compound & space group & method & result \\
\hline
Y2CoPt3Ga4 & P-4m2 & DFT-r2SCAN & energy above the hull (EAH) 46 meV/atom; E_coh per atom 5.03 eV per atom; D(EF) 0.58 per eV per atom; bare linear specific-heat coefficient γb 13.6 mJ/(mol K²); mass per unit volume 10.21 g/cm^3; ΔEf with SOC -0.880 eV per atom \\
InAlSb2 & P3m1 & DFT-PBEsol & absolute entropy at 298.15 K 156.56 J/(mol K) \\
MnSnGeO6 & P42nm & r2SCAN+U & constant-volume heat capacity at 50 K 11.7 J/(mol K); constant-volume heat capacity at 100 K 49.5 J/(mol K); constant-volume heat capacity at 200 K 117.0 J/(mol K); constant-volume heat capacity at 298 K 158.4 J/(mol K); constant-volume heat capacity at 600 K 203.4 J/(mol K); constant-volume heat capacity at 1000 K 216.0 J/(mol K) \\
ordered ScIn0.5Ga0.5 & Pmma & DFT-r2SCAN & energy above the hull (EAH) 66 meV/atom; E_coh per atom 3.88 eV per atom; D(EF) 0.41 per eV per atom; bare linear specific-heat coefficient γb 1.92 mJ/(mol K²); mass per unit volume 5.56 g/cm^3 \\